| formula | space group | system | theory | remark | result | experiment |
|---|---|---|---|---|---|---|
| ScMoC2 | P63/mmc, hexagonal | - | r²SCAN | metallic, and in good metals electrons carry most of the heat | B/G 2.69; longitudinal speed of sound 7.85 km s⁻¹; transverse sound velocity 3.91 km s⁻¹; mean sound speed 4.39 km s⁻¹; Debye temperature TD 586 K; minimal lattice thermal conductivity (k_min) 1.8 W/m·K | - |
| Co2Ni5Pd2 | C2/m, monoclinic | - | r²SCAN + spin-orbit coupling | - | m_orb(Co) for M ∥ b 0.076 μB | - |
| ScPt2Cd | Fmmm, orthorhombic | - | HISS | - | calculated electronic band gap 0.00 eV | - |
| Fe2Co2Ge | R-3m | (01-15) surface, ending in Fe2Co2Ge over Fe2Co2Ge | r²SCAN | - | E_surf 1.98 J/m^2 | - |
| B1 zinc selenide | - | at 4 GPa | HSE | - | calculated electronic band gap 0.00 eV | ZnSe (F-43m): band gap 2.7 eV (p-type) |
| Ba2NiWO6 | Fm-3m | - | vdW-DF3-opt2 | - | enthalpy of formation -2.54 eV atom⁻¹ | - |
| V2Mo7 | P-3m1 | neutral N interstitial, 36-atom cell | r²SCAN+rVV10+SOC | - | density of states within about 0.4 eV of the Fermi energy 0.545 states/eV per atom | - |
| NiZr2Se4 | Cm | - | r²SCAN | - | minimum Ni–Se interatomic distance 2.29 Å; minimum Zr–Se interatomic distance 2.64 Å | - |
| CuPdSbS3 | P212121 | Mg on Cu's site, in the growth that favours it most | r²SCAN with HSE06 band edges | further charges may be stable | formation energy for EF in the middle of the band gap 0.59 eV | - |
| YbB2O4Cl | P-1, triclinic | - | r²SCAN | - | electron effective mass at 3° from the c axis 14 m₀; conduction-band effective mass at 9° from the a axis 20 m₀ | - |
| CaGa3Al4 | P4/mmm, tetragonal | - | r²SCAN | metallic, and in good metals electrons carry most of the heat | electron thermal conductivity ke at room temperature (WF law) 38 W/m·K; B/G 1.88; longitudinal speed of sound 5.46 km s⁻¹; transverse sound velocity 3.04 km s⁻¹; mean sound speed 3.39 km s⁻¹; Debye temperature TD 375 K; minimal lattice thermal conductivity (k_min) 0.89 W/m·K | - |
| AgAu2Zn2 | C2/m, monoclinic | - | r²SCAN | - | C11 150 GPa; C12 121 GPa; C13 95.8 GPa; C22 156 GPa; C23 105 GPa; C33 170 GPa | - |
| Sc5HfGa3 | P63/mcm, hexagonal | - | r²SCAN | - | magnitude of CQ(Ga) 9.85 MHz; highest pure quadrupole resonance frequency of gallium 4.97 MHz | - |
| Ag3Sn2Ge3P6 | I-43m, cubic | temperature: 300 | Boltzmann equation in r²SCAN+rVV10 | - | mean relative phonon linewidth at room temperature (BTE, r2SCAN) 2.34 % | - |
| BaSrBiSbO6 | R3, rhombohedral | - | r²SCAN | - | minimum optical phonon frequency ω_min at the Γ point (imaginary modes negative) 56.56 1/cm | - |
| W4Se3STe4 | Cm | - | SCAN | doubtful | average electron effective mass 0.55 m₀ | - |